Calculated properties

Within PBE+U, MnBO₃ (space group C2/c) is found to have a total spin moment of 4.0 μB/formula unit.
LiBeAs (space group P4/nmm) was studied in r2SCAN, where its magnetic moment equals 0.00 μB per formula unit.
LiAcPo2 (space group R-3m) was studied in r²SCAN+rVV10, where its magnetic moment equals 0.00 μB/formula unit.
Cu₃In(BO₃)₂ (space group R3̄) was studied in r2SCAN, where its net moment per formula unit equals 0.00 μB.